DFT-PBEsol run on NaNbO3 (P4mm) finished: volume of the conventional unit cell (Z = 1) = 61.74 Å³, volume per atom = 12.35 Å³
DFT-PBE run on KAlSiO4 (P31c) finished: unit cell volume = 209.4 Å³, number of formula units Z = 2, volume per atom = 14.96 Å³